Computed values

- Ba2VSe4 (barium vanadium selenide) (P2_1/m, no. 11), T = 300 K: r2SCAN+rVV10 lattice thermal conductivity (a) 0.93 W/(m K), lattice thermal conductivity (b) 1.1 W/(m K), lattice thermal conductivity (c) 1.1 W/(m K)
- α-molybdenum trioxide (Pnma, no. 62), T = 600 K: r2SCAN+rVV10 lattice thermal conductivity (b) 6.1 W/(m K)
- praseodymium orthotantalate (P2_1/c, no. 14), T = 300 K: DFT (r2SCAN) lattice thermal conductivity 2.9 W/(m K), isotopically pure lattice thermal conductivity 2.9 W/(m K), lattice thermal conductivity in 100 nm grains 2.4 W/(m K), lattice thermal diffusivity 1.2 mm²/s, isochoric heat capacity 2.40 MJ/(m³ K), heat capacity weighted anharmonic linewidth percent of frequency 2.9
- Cu2MgCr4S8 (R-3m), at 300 K: DFT (r2SCAN) lattice thermal conductivity 2.8 W/(m K), isotopically pure lattice thermal conductivity 2.8 W/(m K), lattice thermal conductivity in 100 nm grains 2.0 W/(m K), lattice thermal diffusivity 1.3 mm²/s, isochoric heat capacity 2.19 MJ/(m³ K), heat capacity weighted anharmonic linewidth percent of frequency 3.4
- ordered AlAs0.5P0.5 (P-4m2, no. 115), T = 300 K: DFT (r2SCAN) lattice thermal conductivity (a) 69 W/(m K), lattice thermal conductivity (b) 69 W/(m K), lattice thermal conductivity (c) 54 W/(m K)
- PbB2O3F2 (P31m, no. 157), T = 600 K: DFT (r2SCAN) lattice thermal conductivity (a) 5.8 W/(m K), lattice thermal conductivity (b) 5.8 W/(m K), lattice thermal conductivity (c) 2.0 W/(m K)
- Ta2RuPtSn2 intermetallic (I-42d, no. 122), T = 300 K: DFT (r2SCAN) lattice thermal conductivity (a) 12 W/(m K), lattice thermal conductivity (b) 12 W/(m K), lattice thermal conductivity (c) 12 W/(m K)
- Ca2BrClF2 (P4mm, no. 99), T = 600 K: r2SCAN+rVV10 lattice thermal conductivity 1.8 W/(m K), isotopically pure lattice thermal conductivity 1.8 W/(m K), lattice thermal conductivity in 100 nm grains 1.6 W/(m K), lattice thermal diffusivity 0.80 mm²/s, isochoric heat capacity 2.22 MJ/(m³ K), heat capacity weighted anharmonic linewidth percent of frequency 5.9